| crystal | space group | case | method | κ_L along a in a single 100 nm grain [W/m-K] | intragranular κ_lat along the b axis (grain size 100 nm) [W/m-K] | lattice thermal conductivity along the c axis within a single 100 nm grain [W/m-K] |
|---|---|---|---|---|---|---|
| NdNbO4 | C2/c | evaluated at temperature T = 600 K | DFT (r2SCAN) | 2.0 | 1.7 | 2.1 |
| CaHI | P4/nmm | at 600 K | r2SCAN+rVV10 | 1.9 | 1.9 | 0.33 |
| RbGaH2 | Pnma | evaluated at temperature T = 300 K | DFT (r2SCAN) | 0.65 | 2.4 | 0.88 |
| BaMnO2Br | Cmcm | evaluated at temperature T = 600 K | r2SCAN+U | 1.6 | 0.58 | 4.3 |